First-principles data

a-Si–C (62 at.% Si and 38 at.% C, 2.505 g/cm3) by r2SCAN with HSE06's shift (remark: a learned potential made the glass; this method failed a lab check: refractive index) → refractive index at a wavelength of 633 nm 3.390
a-Ga0.87Zn0.07Sn0.06O1.495 by r2SCAN with HSE06's shift (remark: a learned potential made the glass) → refractive index at a wavelength of 633 nm 1.906
a-Zn0.79In0.12Ga0.09O1.1 by r2SCAN with HSE06's shift (remark: a learned potential made the glass) → refractive index at a wavelength of 633 nm 2.077
a-Zn0.51Ga0.26Mg0.23O1.13 by r2SCAN with HSE06's shift (remark: a learned potential made the glass) → refractive index at a wavelength of 633 nm 1.910
amorphous Sn58Ga25In17 oxide by r2SCAN with HSE06's shift (remark: a learned potential made the glass) → refractive index at a wavelength of 633 nm 2.037
a-Si-H (7 at.% H, balance Si, 2.188 g/cm3) by r2SCAN with HSE06's shift (remark: a learned potential made the glass; this method failed a lab check: refractive index) → refractive index at a wavelength of 633 nm 4.209
amorphous B67H24N9 at 1.426 g/cm³ by r2SCAN with HSE06's shift (remark: a learned potential made the glass; this method failed a lab check: refractive index) → refractive index at a wavelength of 633 nm 2.246
a-Zn0.76Ga0.09Sn0.08Al0.07O1.16 by r2SCAN with HSE06's shift (remark: a learned potential made the glass) → refractive index at a wavelength of 633 nm 2.007
amorphous Zn49Ga34In17 oxide by r2SCAN with HSE06's shift (remark: a learned potential made the glass) → refractive index at a wavelength of 633 nm 2.006